Crystal & Space group & Functional & Remark & ω_max(Γ) [cm-1] \\
\hline
KZnAs & P63/mmc & r2SCAN+rVV10 & without LO-TO splitting & 245 \\